First-principles data

Se46Sb34As20 glass by r2SCAN with HSE06's shift (remark: a learned potential made the glass; this method failed a lab check: Tauc gap, between like materials) → calculated Tauc bandgap E_g 1.103 eV
amorphous Hf94Zr6 oxide by r2SCAN with HSE06's shift (remark: a learned potential made the glass) → calculated Tauc bandgap E_g 5.35 eV, index of refraction (n) for 633 nm light 2.106
Se58Ge23Te19 glass by r2SCAN with HSE06's shift (remark: a learned potential made the glass; this method failed a lab check: Tauc gap, between like materials) → calculated Tauc bandgap E_g 1.273 eV
amorphous Si63Al37 oxide by r2SCAN with HSE06's shift (remark: a learned potential made the glass) → calculated Tauc bandgap E_g 6.474 eV, index of refraction (n) for 633 nm light 1.513
Se41As40Ge19 glass by r2SCAN with HSE06's shift (remark: a learned potential made the glass; this method failed a lab check: Tauc gap, between like materials) → calculated Tauc bandgap E_g 1.313 eV
SnO2-HfO2-GeO2 glass (molar ratio 65:21:14) by r2SCAN with HSE06's shift (remark: a learned potential made the glass) → calculated Tauc bandgap E_g 2.999 eV, index of refraction (n) for 633 nm light 2.020
amorphous Si54Ca46 oxynitride with 10% N by r2SCAN with HSE06's shift (remark: a learned potential made the glass) → calculated Tauc bandgap E_g 5.688 eV, index of refraction (n) for 633 nm light 1.687
HfO2-TiO2-Al2O3 glass (molar ratio 44.9:42.7:12.4) by r2SCAN with HSE06's shift (remark: a learned potential made the glass) → calculated Tauc bandgap E_g 4.151 eV, index of refraction (n) for 633 nm light 2.129
HfO2-La2O3-Al2O3 glass (molar ratio 64.9:19.6:15.5) by r2SCAN with HSE06's shift (remark: a learned potential made the glass) → calculated Tauc bandgap E_g 5.534 eV, index of refraction (n) for 633 nm light 2.003
As47Se40Ge13 glass by r2SCAN with HSE06's shift (remark: a learned potential made the glass; this method failed a lab check: Tauc gap, between like materials) → calculated Tauc bandgap E_g 1.219 eV
amorphous Ta54Al29Bi9Ti8 oxide by r2SCAN with HSE06's shift (remark: a learned potential made the glass) → calculated Tauc bandgap E_g 4.539 eV, index of refraction (n) for 633 nm light 2.011
amorphous Si63Ca25B12 oxide by r2SCAN with HSE06's shift (remark: a learned potential made the glass) → calculated Tauc bandgap E_g 6.744 eV, index of refraction (n) for 633 nm light 1.546
ZrO2-HfO2-Al2O3 glass (molar ratio 64.9:27:8.1) by r2SCAN with HSE06's shift (remark: a learned potential made the glass) → calculated Tauc bandgap E_g 5.349 eV, index of refraction (n) for 633 nm light 2.099
amorphous Hf35Y34Zr31 oxynitride with 34% N by r2SCAN with HSE06's shift (remark: a learned potential made the glass) → calculated Tauc bandgap E_g 3.428 eV, index of refraction (n) for 633 nm light 2.330
amorphous Ta89Nb11 oxide by r2SCAN with HSE06's shift (remark: a learned potential made the glass) → calculated Tauc bandgap E_g 4.507 eV, index of refraction (n) for 633 nm light 2.105
Al2O3-MgO glass (molar ratio 49.3:50.7) by r2SCAN with HSE06's shift (remark: a learned potential made the glass) → calculated Tauc bandgap E_g 5.078 eV, index of refraction (n) for 633 nm light 1.648
ZrO2-Ta2O5-La2O3 glass (molar ratio 77.3:12.3:10.4) by r2SCAN with HSE06's shift (remark: a learned potential made the glass) → calculated Tauc bandgap E_g 5.085 eV, index of refraction (n) for 633 nm light 2.124
HfO2-SiO2-Nb2O5 glass (molar ratio 63.4:27.3:9.3) by r2SCAN with HSE06's shift (remark: a learned potential made the glass) → calculated Tauc bandgap E_g 4.678 eV, index of refraction (n) for 633 nm light 1.958
amorphous Si54Na28B18 oxide by r2SCAN with HSE06's shift (remark: a learned potential made the glass) → calculated Tauc bandgap E_g 6.51 eV, index of refraction (n) for 633 nm light 1.487
TiO2-HfO2 glass (molar ratio 63:37) by r2SCAN with HSE06's shift (remark: a learned potential made the glass) → calculated Tauc bandgap E_g 4.128 eV, index of refraction (n) for 633 nm light 2.292
SiO2-K2O-Na2O-P2O5 glass (molar ratio 66.7:20:6.7:6.7) by r2SCAN with HSE06's shift (remark: a learned potential made the glass) → calculated Tauc bandgap E_g 6.04 eV, index of refraction (n) for 633 nm light 1.486
amorphous Al81Nb19 oxide by r2SCAN with HSE06's shift (remark: a learned potential made the glass) → calculated Tauc bandgap E_g 4.450 eV, index of refraction (n) for 633 nm light 1.834
amorphous As30Sb20Te50 by r2SCAN with HSE06's shift (remark: a learned potential made the glass; this method failed a lab check: Tauc gap, between like materials) → calculated Tauc bandgap E_g 0.589 eV
Se55Te26Ge19 glass by r2SCAN with HSE06's shift (remark: a learned potential made the glass; this method failed a lab check: Tauc gap, between like materials) → calculated Tauc bandgap E_g 1.250 eV
S36Ge34Te30 glass by r2SCAN with HSE06's shift (remark: a learned potential made the glass; this method failed a lab check: Tauc gap, between like materials) → calculated Tauc bandgap E_g 0.941 eV
HfO2-Al2O3-Lu2O3 glass (molar ratio 68.4:25:6.6) by r2SCAN with HSE06's shift (remark: a learned potential made the glass) → calculated Tauc bandgap E_g 5.644 eV, index of refraction (n) for 633 nm light 1.944
Ta2O5-Al2O3 glass (molar ratio 93:7) by r2SCAN with HSE06's shift (remark: a learned potential made the glass) → calculated Tauc bandgap E_g 4.703 eV, index of refraction (n) for 633 nm light 2.103
Al2O3-ZnO-Na2O-SiO2 glass (molar ratio 44.2:29.5:10.9:15.5) by r2SCAN with HSE06's shift (remark: a learned potential made the glass) → calculated Tauc bandgap E_g 4.61 eV, index of refraction (n) for 633 nm light 1.655
Al2O3-HfO2-ZrO2 glass (molar ratio 24.2:39.8:36) by r2SCAN with HSE06's shift (remark: a learned potential made the glass) → calculated Tauc bandgap E_g 5.434 eV, index of refraction (n) for 633 nm light 1.971
Al2O3-MgO-SiO2 glass (molar ratio 42.9:47.1:10) by r2SCAN with HSE06's shift (remark: a learned potential made the glass) → calculated Tauc bandgap E_g 5.218 eV, index of refraction (n) for 633 nm light 1.661
HfO2-SiO2-Ta2O5 glass (molar ratio 60.4:35.4:4.2) by r2SCAN with HSE06's shift (remark: a learned potential made the glass) → calculated Tauc bandgap E_g 5.162 eV, index of refraction (n) for 633 nm light 1.876
Hf0.41Zr0.35Al0.24O1.61N0.18 glass by r2SCAN with HSE06's shift (remark: a learned potential made the glass) → calculated Tauc bandgap E_g 4.263 eV, index of refraction (n) for 633 nm light 2.120